DFT results

RhZn$_7$ (Fm-3m, no. 225) / MACE-MPA-0 (machine-learned potential) / unit cell volume: 460.0 Å³ / number of atoms in the cell: 32
Hf$_2$ZrO$_3$N$_2$ (Cmcm, no. 63) / r2SCAN / unit cell volume: 450.2 Å³ / number of atoms in the cell: 32
LuGa3O6 (R3) / PBE / unit cell volume (hexagonal axes): 329.2 Å³ / number of atoms in the cell: 30 / volume per atom: 10.97 Å³
Mg2Zn2SnSiO8 (Imm2) / vdW-DF-cx / unit cell volume: 302.1 Å³ / number of formula units Z: 2
Sc$_4$HfN$_4$ (I4/m, no. 87) / PET-OMat-S (machine-learned potential) / unit cell volume (18 atoms): 232.7 Å³
HoRh2H2 (P6/mmm) / r2SCAN / unit cell volume: 60.10 Å³ / number of atoms in the cell: 5
Cd4Se3Te (Cm) / Stillinger-Weber (force field) / unit cell volume (16 atoms): 466.8 Å³ / volume per atom: 29.18 Å³
Hf$_2$ZrPdNiCuAl$_3$ (Pm, no. 6) / PBEsol / unit cell volume (Z = 1): 145.4 Å³